Calculated properties

Compound & Symmetry & Theory & Density of states N(E) averaged over approximately EF ± 0.4 eV [states/eV per atom] \\
\hline
SnSi3C & Cm & DFT (PBEsol) & 0.179 \\